| Compound | Symmetry | Theory | Result |
|---|---|---|---|
| AgTe5 | Cm | r2SCAN+rVV10 | (ρλ)_max (worst transport axis) 125 ×10⁻¹⁶ Ω m² |
| CoHf | Cmcm | r2SCAN | (ρλ)_max (worst transport axis) 146 ×10⁻¹⁶ Ω m² |
| Al3Pt2Sc2Ge | Cm | r2SCAN | (ρλ)_max (worst transport axis) 48.6 ×10⁻¹⁶ Ω m² |
| Ga6RhRu5 | Immm | r2SCAN | (ρλ)_max (worst transport axis) 9.35 ×10⁻¹⁶ Ω m²; transport spin polarization P_t -1 % |
| Pb2PdEu | Cmcm | r2SCAN | (ρλ)_max (worst transport axis) 29.0 ×10⁻¹⁶ Ω m² |
| ZnTi4C2 | Cmcm | r2SCAN | (ρλ)_max (worst transport axis) 29.5 ×10⁻¹⁶ Ω m² |
| In2Pt9Mg | P4/mmm | r2SCAN | (ρλ)_max (worst transport axis) 15.9 ×10⁻¹⁶ Ω m² |
| ZnPt4Ba2As3 | P-4m2 | r2SCAN | (ρλ)_max (worst transport axis) 31.3 ×10⁻¹⁶ Ω m² |
| TaY4N5 | I4 | r2SCAN | (ρλ)_max (worst transport axis) 17.8 ×10⁻¹⁶ Ω m² |
| PtHfCa | P4/nmm | r2SCAN | (ρλ)_max (worst transport axis) 48.7 ×10⁻¹⁶ Ω m² |
| BaSb2 | P2_1/m | r2SCAN+rVV10 | (ρλ)_max (worst transport axis) 440 ×10⁻¹⁶ Ω m² |
| PdNi2Mg2Sc5 | P4/mbm | r2SCAN | (ρλ)_max (worst transport axis) 27.9 ×10⁻¹⁶ Ω m² |
| MgNbPd4 | C2/m | r2SCAN | (ρλ)_max (worst transport axis) 20.4 ×10⁻¹⁶ Ω m² |
| InAu2Cu2 | C2/m | r2SCAN | (ρλ)_max (worst transport axis) 9.24 ×10⁻¹⁶ Ω m² |
| AmS2 | P21/c | r2SCAN | (ρλ)_max (worst transport axis) 61.4 ×10⁻¹⁶ Ω m²; transport spin polarization P_t 97 % |
| Sn2AuRh2 | P4/mbm | r2SCAN | (ρλ)_max (worst transport axis) 19.3 ×10⁻¹⁶ Ω m² |
| CaCu3Si2 | C2/m | r2SCAN | (ρλ)_max (worst transport axis) 20.2 ×10⁻¹⁶ Ω m² |
| Ga3Rh2Ca | P6/mmm | r2SCAN | (ρλ)_max (worst transport axis) 27.2 ×10⁻¹⁶ Ω m² |
| Au3Cu2Pd7 | Fmmm | r2SCAN | (ρλ)_max (worst transport axis) 14.9 ×10⁻¹⁶ Ω m² |
| Ba2AuIn2 | C2/m | r2SCAN | (ρλ)_max (worst transport axis) 47.3 ×10⁻¹⁶ Ω m² |
| AlY5Ge5 | Cmcm | r2SCAN | (ρλ)_max (worst transport axis) 32.4 ×10⁻¹⁶ Ω m² |
| CuPt4PdFe2 | P4mm | r2SCAN | (ρλ)_max (worst transport axis) 19.8 ×10⁻¹⁶ Ω m²; transport spin polarization P_t 20 % |
| Ga5Ag6Ca3 | Pmmn | r2SCAN | (ρλ)_max (worst transport axis) 27.6 ×10⁻¹⁶ Ω m² |
| MoPt2 | Immm | r2SCAN | (ρλ)_max (worst transport axis) 15.2 ×10⁻¹⁶ Ω m² |